r2SCAN+U shifted to the HSE06 gap gives Tl2AgCo3F12 [R-3m] a computed absorption edge offset above E_g of 0.04 eV, a direct-transition absorption onset at α = 10 × 10⁴ cm⁻¹ of 2.73 eV, an optical absorption coefficient for vertical transitions at a wavelength of 589 nm of 0.00 per μm and an ideal PCE at 0.5 μm absorber thickness (direct transitions only) of 8.4 %.
r2SCAN+rVV10 shifted to the HSE06 gap gives the cadmium zinc selenide CdZn3Se4 [P-4m2] a computed absorption edge offset above E_g of 0.05 eV, a direct-transition absorption onset at α = 10 × 10⁴ cm⁻¹ of 3.39 eV, an optical absorption coefficient for vertical transitions at a wavelength of 589 nm of 0.00 per μm and an ideal PCE at 0.5 μm absorber thickness (direct transitions only) of 18.8 %.
r2SCAN shifted to the HSE06 gap gives Na3Cd2SbS6 [C2/m] a computed absorption edge offset above E_g of 0.30 eV, a direct-transition absorption onset at α = 10 × 10⁴ cm⁻¹ of 2.56 eV, an optical absorption coefficient for vertical transitions at a wavelength of 589 nm of 2.3 per μm and an ideal PCE at 0.5 μm absorber thickness (direct transitions only) of 19.4 %.
r2SCAN shifted to the HSE06 gap gives BaCaPuO6 [P-31c] a computed absorption edge offset above E_g of 0.03 eV, a direct-transition absorption onset at α = 10 × 10⁴ cm⁻¹ of 3.67 eV, an optical absorption coefficient for vertical transitions at a wavelength of 589 nm of 0.00 per μm and an ideal PCE at 0.5 μm absorber thickness (direct transitions only) of 9.8 %.